Simulation summary

- W4GaGeC2 (space group P-6m2, #187): r²SCAN mean atomic volume 13.3 A^3/atom
- Bi2CdS4 (space group C2/m, #12): HSE06 mean atomic volume 25.5 A^3/atom